formula; functional; in-plane (ab) hole mobility at 300 K [cm²/(V s)]; hole mobility parallel to c at T = 300 K [cm²/(V s)]; μ_p (∥ stress, 300 K) [cm²/(V s)]; mean transverse hole mobility μ_h (⊥ loading axis, T = 300 K) [cm²/(V s)]; experiment
w-aluminum nitride; PBEsol on HSE06 bands + SOC; 26.50; 153.4; 26.50; 89.93; hole mobility = 14 cm²/(V s) (wurtzite, highest value), hole mobility = 14 cm²/(V s) (298 K), hole mobility = 14 cm²/(V s) (wurtzite, 300 K, intrinsic)